Computed values

With DD-RSH-CAM, with the vacuum from r²SCAN, we obtain for the (010) facet of orthorhombic lithium metaborate (space group Pna21) a surface ionisation energy by DD-RSH-CAM of 9.64 eV and a surface electron affinity by DD-RSH-CAM of -2.82 eV.
Calculations on the (0001) surface of ThZnPN (space group R-3m) with DD-RSH-CAM, with the vacuum from r²SCAN+rVV10 yield a surface ionisation energy by DD-RSH-CAM of 5.01 eV and a surface electron affinity by DD-RSH-CAM of 3.07 eV.
Calculations on the (0001) facet of rhombohedral rubidium silver arsenide Rb3Ag3As2 (space group R-3m) with DD-RSH-CAM, with the vacuum from r²SCAN+rVV10 yield a surface ionisation energy by DD-RSH-CAM of 2.93 eV and a surface electron affinity by DD-RSH-CAM of 0.68 eV.
With DD-RSH-CAM, with the vacuum from r²SCAN+rVV10, we obtain for the (110) surface of HgZn3S4 (space group I-42m) a surface ionisation energy by DD-RSH-CAM of 6.93 eV and a surface electron affinity by DD-RSH-CAM of 3.95 eV.